DFT results

Ra(OH)At·4H$_{2}$O (space group No. 2) was studied in r2SCAN+rVV10, where its layer exfoliation energy equals 29.4 meV/Å², its E$_{exfol}$/atom equals 46 meV atom⁻¹ and its E$_{exf}$ (unrelaxed layer) equals 50.1 meV/Å².
Within r2SCAN+rVV10 with HSE06 band edges, an iodine-site vacancy (V$_{\mathrm{I}}$) in RbMgAsI$_{6}$ (space group No. 149) is found to have a zero-phonon line energy E$_{ZPL}$ for capture of an electron by the defect with charge +1 of 1.67 eV and a classical energy barrier to non-radiative electron capture by the defect in charge state +1 of 0.04 eV.